Gd3In5O12 in P31m / r2SCAN (remark: the magnetic order is undecided) / magnetic moment 7.0 μB/formula unit
Sc11Ni4Cu9 in P4/mmm / r²SCAN+rVV10 / magnetic moment 0.00 μB per formula unit
Ti2NbWC4 in Cmmm / r2SCAN / magnetic moment 0.00 μB per formula unit
Ag2MnV2F14 in C2/m / r2SCAN (remark: another spin order may be lower) / magnetic moment per formula unit 6.99 μB